DFT results

Formula & Symmetry & Method & Cell volume (40 atoms) [Å³] \\
\hline
CsAl$_2$I$_7$ & I4$_1$, No. 80 & DFT (PBE) & 3098 \\